| Formula | Space group | Theory | Result |
|---|---|---|---|
| cubic TaRuBi | F4̄3m | r2SCAN+rVV10 | volume of the unit cell (12 atoms) 244.1 Å³ |
| orthorhombic BaLuAgTe₃ | Cmcm | r2SCAN+rVV10 | volume of the unit cell (24 atoms) 751.0 Å³ |
| monoclinic ordered Zr₀.₅Ti₀.₅S₂ | C2/m | LDA | volume of the unit cell 231.0 Å³; number of atoms in the cell 12 |
| hexagonal Eu₂NBr | P6₃/mmc | r2SCAN | volume of the unit cell 178.4 Å³; number of formula units Z 2 |
| orthorhombic CuC | Cmce | r2SCAN+rVV10 | volume of the unit cell 210.6 Å³; number of formula units Z 8; volume per atom 13.16 Å³ |
| tetragonal LuNbOs₂ | P4/mmm | r2SCAN | volume of the unit cell (4 atoms) 68.68 Å³ |
| cubic La₃Al | Pm3̄m | PBEsol | volume of the unit cell (Z = 1) 116.3 Å³ |
| monoclinic ordered Ba₀.₅Sr₀.₅IrRh₂In₄ | P2/m | HSE06 | volume of the unit cell 353.7 Å³; number of atoms in the cell 16 |
| trigonal YScAu₂Sn₂ | P3m1 | rev-vdW-DF2 | volume of the unit cell 134.0 Å³; number of atoms in the cell 6 |
| nickeline (NiAs) | P63/mmc | r2SCAN | volume of the unit cell (Z = 2) 56.32 Å³ |
| BaSrLuFeO6 | F-43m | TM | volume of the unit cell (40 atoms) 522.6 Å³ |
| wurtzite MgTe | - | PBE | volume of the unit cell (4 atoms) 137.9 Å³ |
| Li2ZnGeS4 | Pna21 | r2SCAN | volume of the unit cell (Z = 4) 641.0 Å³ |
| D023 ZrAl₃ | - | LDA | volume of the unit cell (Z = 4) 264.5 Å³ |
| cubic LaI₃ | Fm3̄m | PET-OMAD-S (machine-learned potential) | volume of the unit cell 545.6 Å³; number of formula units Z 4 |
| monoclinic HfSiO₄ | P2 | PBEsol | volume of the unit cell (Z = 3) 296.4 Å³ |
| orthorhombic Co₆Sn₅Al | Cmmm | PBEsol | volume of the unit cell (24 atoms) 344.4 Å³ |
| L12 TiPt3 | Pm-3m | EAM (force field) | volume of the unit cell (Z = 1) 61.96 Å³ |
| orthorhombic Pd₂NiGa | Pmm2 | PBEsol | volume of the unit cell 53.75 Å³; number of atoms in the cell 4 |
| hexagonal Li₃Sb | P6₃/mmc | PBEsol | volume of the unit cell (8 atoms) 154.2 Å³ |
| monoclinic NaCaSnBrCl₄ | P2₁/c | r2SCAN+rVV10 | volume of the unit cell (Z = 4) 804.5 Å³ |
| ScHf8Zr12Nb6N27 | Fm-3m | r2SCAN | volume of the unit cell 2506 Å³; number of atoms in the cell 216; volume per atom 11.60 Å³ |
| monoclinic Li₈H₆O₆BrCl | Pm | PBE | volume of the unit cell (22 atoms) 262.2 Å³ |
| Tl3PS4 | Pnma | r2SCAN+rVV10 | volume of the unit cell 847.0 Å³; number of atoms in the cell 32 |